Computed values

Mg2SbTe2 [P63/mmc] by r2SCAN+D3(BJ) → unit cell volume 279.5 Å³, number of atoms in the cell 10
3R-ZrCl2 [R3m] by r2SCAN+rVV10 → cell volume V (hexagonal axes) 192.8 Å³, number of formula units Z 3
YPaSe4 [P2/m] by r2SCAN+rVV10 → unit cell volume (6 atoms) 180.9 Å³
CsCl-type NiAl by mBEEF → volume of the conventional unit cell 23.24 Å³, number of formula units Z 1